Formula & Space group & Theory & Result \\
\hline
trigonal Bi$_2$In$_2$Te$_5$ & No. 164 & rev-vdW-DF2 & unit cell volume (9 atoms) 295.6 Å³ \\
trigonal MoVC$_2$ & No. 164 & DFT (PBEsol) & unit cell volume (4 atoms) 38.84 Å³ \\
SrCaZn4P4 & C2/m & PET-OMAD-S (machine-learned potential) & unit cell volume (20 atoms) 384.3 Å³ \\
tetragonal CaLi$_2$Zn$_2$ & No. 139 & HSE06 hybrid DFT & unit cell volume (Z = 2) 210.3 Å³ \\
periclase (magnesium oxide) & - & SevenNet-l3i5 (machine-learned potential) & volume of the unit cell (Z = 4) 77.02 Å³; volume per atom 9.628 Å³ \\
rhombohedral ordered Mg$_{0.25}$Zn$_{0.75}$S & No. 160 & r2SCAN meta-GGA & volume of the conventional unit cell (hexagonal axes) 487.5 Å³; number of atoms in the cell 24 \\
Na2Pt & P63/mmc & DFT (PBE) & unit cell volume (6 atoms) 129.6 Å³ \\
cubic Cs$_3$RhH$_6$ & No. 225 & GAM & unit-cell volume 818.8 Å³; number of atoms in the cell 40; volume per atom 20.47 Å³ \\
Sc2In3GaN6 & C2/m & DFT (PBEsol) & unit cell volume 278.9 Å³; number of formula units Z 2 \\
triclinic (POCl$_3$)(Cl$_2$) & No. 2 & r²SCAN+D4 & unit cell volume 368.5 Å³; number of atoms in the cell 14 \\
Hg3CdTe4 & P-43m & AM05 & volume of the unit cell 278.6 Å³; number of formula units Z 1 \\
cubic Rh$_3$Zn$_2$P & No. 213 & r2SCAN meta-GGA & unit-cell volume 340.8 Å³; number of atoms in the cell 24 \\
orthorhombic CuRhSnSe$_4$ & No. 74 & MACE-MPA-0 (machine-learned potential) & volume of the unit cell 620.1 Å³; number of formula units Z 4; volume per atom 22.14 Å³ \\
rhombohedral Mn$_7$Cl$_8$ & No. 160 & r²SCAN+rVV10 & unit cell volume (hexagonal axes) 1012 Å³; number of formula units Z 3 \\
hexagonal W$_3$B$_2$C$_2$ & No. 194 & r2SCAN meta-GGA & unit cell volume 140.8 Å³; number of formula units Z 2 \\
MgHgSbBr & R3m & PET-OMat-S (machine-learned potential) & cell volume (hexagonal axes, Z = 3) 443.8 Å³ \\
cubic La$_3$Te$_4$ & No. 220 & MS2 & cell volume 881.4 Å³; number of formula units Z 4 \\
gray antimony (Sb) & - & r2SCAN meta-GGA & conventional cell volume (hexagonal axes) 189.0 Å³; number of atoms in the cell 6 \\
monoclinic ordered Si$_{0.75}$Ge$_{0.25}$N & No. 6 & r2SCAN meta-GGA & unit cell volume (8 atoms) 103.6 Å³; volume per atom 12.95 Å³ \\
LaAuIn & P-62m & r²SCAN+rVV10 & cell volume (9 atoms) 225.0 Å³ \\
YScO3 & Pm-3m & DFT (PBEsol) & volume of the unit cell 62.46 Å³; number of atoms in the cell 5 \\
tetragonal germanium dioxide & No. 141 & DFT (PBEsol) & unit cell volume 126.2 Å³; number of formula units Z 4; volume per atom 10.51 Å³ \\
cubic SrPdP & No. 198 & r2SCAN meta-GGA & unit-cell volume (Z = 4) 265.2 Å³ \\
monoclinic YMo$_4$N$_5$ & No. 6 & r2SCAN meta-GGA & volume of the unit cell 970.4 Å³; number of atoms in the cell 80; volume per atom 12.13 Å³ \\